## rhombohedral Hf3Si3N8 (R-3m, #166)
DFT (PBE) results
unit cell volume (hexagonal axes): 461.0 Å³
number of atoms in the cell: 42
volume per atom: 10.98 Å³

## tetragonal GaInP2 (P4/mmm, #123)
MACE-MPA-0 (machine-learned potential) results
unit cell volume: 76.49 Å³
number of formula units Z: 1
volume per atom: 19.12 Å³

## orthorhombic InOI (Pmmn, #59)
HSE06+D3 results
unit cell volume (6 atoms): 139.7 Å³

## ZnSnSbP (Cc)
PET-OMAD-S (machine-learned potential) results
unit cell volume (Z = 4): 418.4 Å³

## monoclinic Fe3YCa2O9 (P21/c, #14)
r2SCAN+U results
unit cell volume (Z = 4): 654.6 Å³

## Sc2ZrPd2Pt (Immm)
DFT (PBEsol) results
unit cell volume: 219.7 Å³
number of atoms in the cell: 12
volume per atom: 18.31 Å³

## orthorhombic Rh2PdZnO6 (Cmmm, #65)
r2SCAN meta-GGA results
unit cell volume (Z = 2): 219.4 Å³

## tetragonal Al2ZrSi (I4/mmm, #139)
r2SCAN meta-GGA results
unit cell volume (8 atoms): 133.4 Å³

## PbMgCd2Zn2Se6 (Cm)
WC results
remark: doubtful: this method may have relaxed the cell to another structure than the given one
unit cell volume (24 atoms): 615.3 Å³
volume per atom: 25.64 Å³

## full-Heusler FeCo2Si
DFT (PBE) results
unit cell volume (16 atoms): 177.5 Å³

## orthorhombic HfAg2Cs2S4 (C222, #21)
PET-MAD-S 1.6 (machine-learned potential) results
unit cell volume: 526.9 Å³
number of atoms in the cell: 18

## rhombohedral BiTmO3 (R3c, #161)
HSE06 hybrid DFT results
unit cell volume (hexagonal axes): 471.6 Å³
number of formula units Z: 6

## rhombohedral Ag5Pt3 (R-3m, #166)
rMS-RPBEl results
unit cell volume (hexagonal axes, 24 atoms): 386.4 Å³

## B2 TiPt (Pm-3m)
GAM results
unit cell volume (Z = 1): 32.25 Å³

## Mg2Cd4TeSSe4 (C2/m)
DFT (PBEsol) results
unit cell volume (Z = 2): 529.9 Å³
volume per atom: 22.08 Å³

## Sc2RhO5 (Pmn21)
r2SCAN meta-GGA results
unit cell volume (Z = 10): 941.6 Å³
volume per atom: 11.77 Å³

## rhombohedral Cr2F3Cl3 (R3, #146)
rev-vdW-DF2 results
unit cell volume (hexagonal axes, Z = 3): 417.3 Å³

## rhombohedral Nb4Cu3O11 (R-3c, #167)
r2SCAN meta-GGA results
unit cell volume (hexagonal axes, Z = 6): 1270 Å³

## hexagonal LiF (P-6m2, #187)
r2SCAN meta-GGA results
unit cell volume: 95.64 Å³
number of formula units Z: 6

## SrAgIBr5 (P1)
DFT-LDA results
unit cell volume: 249.9 Å³
number of atoms in the cell: 8

## Sc2Ti4Ge3C3 (C2/c)
r2SCAN meta-GGA results
unit cell volume (48 atoms): 683.5 Å³

## orthorhombic ZnSnCd2O4 (Imm2, #44)
r2SCAN meta-GGA results
unit cell volume: 264.7 Å³
number of formula units Z: 2
volume per atom: 16.54 Å³

## monoclinic Sc2SbTe5 (C2/m, #12)
r2SCAN+rVV10 results
unit cell volume: 1013 Å³
number of formula units Z: 4
volume per atom: 31.65 Å³

## monoclinic AuNaCl6 (C2/m, #12)
r2SCAN+rVV10 results
unit cell volume (Z = 2): 458.7 Å³

## B2 HfRu (Pm-3m)
DFT (PBEsol) results
unit cell volume: 33.07 Å³
number of formula units Z: 1
volume per atom: 16.53 Å³

## V5RuSi2 (P-4m2)
optB86b-vdW results
unit cell volume: 101.6 Å³
number of atoms in the cell: 8

## HfMo3CN3 (Amm2)
r2SCAN meta-GGA results
unit cell volume: 172.1 Å³
number of atoms in the cell: 16

## tetragonal Ru2FeV5 (I4/mmm, #139)
r2SCAN meta-GGA results
unit cell volume (16 atoms): 207.7 Å³
volume per atom: 12.98 Å³

## tetragonal Hg4Au (I4/mmm, #139)
HSE06 hybrid DFT results
unit cell volume: 228.5 Å³
number of atoms in the cell: 10

## orthorhombic MoW2NbSi8 (Cmmm, #65)
DFT-LDA results
unit cell volume: 321.7 Å³
number of atoms in the cell: 24

## calcite-type ScBO3 (R-3c, #167)
r2SCAN meta-GGA results
unit cell volume (hexagonal axes, Z = 6): 300.6 Å³
volume per atom: 10.02 Å³

## orthorhombic TiHfSi2O8 (Imm2, #44)
SevenNet-l3i5 (machine-learned potential) results
unit cell volume: 236.9 Å³
number of atoms in the cell: 24